Calculated properties

Within r2SCAN+rVV10, Ba₆AsS₂Cl₃ in C2/m, No. 12 is found to have a ΔHf of -2.3 eV atom⁻¹.
ScTiAs₂ in P4/mmm, No. 123 (spin-unpolarized) was studied in r2SCAN, where its ΔHf equals -1.2 eV atom⁻¹.